Calculated properties

the strontium nickel platinum antimonide Sr₂Ni₃PtSb₄ (space group #115) was studied in r²SCAN, where its formation enthalpy equals -0.64 eV per atom.
AgIn3Sb2Te2 (space group P-4m2) was studied in HSE, where its calculated largest eigenvalue gap in the neighborhood of the Fermi level equals 0.421 eV and its calculated energy gap between occupied and unoccupied states equals 0.421 eV.
the silver zinc scandium chloride AgZnScCl₆ (space group #163) was studied in r²SCAN, where its electron effective mass in the ab plane equals 4.1 mₑ and its effective mass of electrons along the crystallographic c axis equals 8.3 mₑ.
Within r2SCAN+rVV10, Sr7Sb3N2 (space group I4/mmm) is found to have a G-modulus of 28.5 GPa, a Young's modulus of elasticity of 71.0 GPa, a Poisson's ratio ν of 0.24, a theoretical density of 4.72 g cm⁻³, a K of 46.3 GPa and a universal anisotropy index A^U of 0.07.